Simulation summary

Q: What does r2SCAN+rVV10 give for CePa3Se8 (space group #166)?
A: The energy above the convex hull is 46 meV atom⁻¹, the cohesive energy per atom is 5.56 eV per atom, the total DOS at the Fermi energy is 0.46 per eV per atom, the γ_band is 13.0 mJ/(mol K²), the ρ_calc is 7.53 g/cm3 and the formation enthalpy with spin-orbit coupling is -1.674 eV per atom.

Q: What does DFT (r2SCAN) give for Ti6VBi (space group Amm2)?
A: The energy above the convex hull is 53 meV atom⁻¹, the cohesive energy per atom is 4.43 eV per atom, the total DOS at the Fermi energy is 0.64 per eV per atom, the γ_band is 12.08 mJ/(mol K²), the ρ_calc is 6.31 g/cm3 and the formation enthalpy with spin-orbit coupling is -0.028 eV per atom.

Task: estimate the DFT (r2SCAN) result for Ba2MgAg4In3 (space group #115).
Answer: energy above the convex hull 68 meV atom⁻¹, cohesive energy per atom 2.77 eV per atom, total DOS at the Fermi energy 0.70 per eV per atom, γ_band 16.4 mJ/(mol K²) and ρ_calc 6.63 g/cm3

Task: estimate the DFT (r2SCAN) result for Sc3Cu8Ga (space group #160).
Answer: energy above the convex hull 70 meV atom⁻¹, cohesive energy per atom 4.07 eV per atom, total DOS at the Fermi energy 0.56 per eV per atom, γ_band 15.7 mJ/(mol K²) and ρ_calc 6.92 g/cm3